Calculated properties

Crystal	Symmetry	Method	Energy separation between the spin-up and spin-down valence band maxima [eV]	Renormalisation factor Z at the valence-band maximum
MgNi2O4	I41/a	GW (G₀W₀@HSE06)	0.94	0.73